With r2SCAN meta-GGA, we obtain for Mn2Cu3Ge (P63/mmc) a g(E_F) of 0.34 per eV per atom. With r2SCAN meta-GGA, we obtain for Pt3Ag2 (R-3m) a g(E_F) of 0.75 per eV per atom. Calculations on TaCoAu (Cmcm) with r2SCAN meta-GGA yield a g(E_F) of 0.37 per eV per atom. Calculations on RhCu6Au intermetallic (#123) with r2SCAN meta-GGA yield a g(E_F) of 0.43 per eV per atom.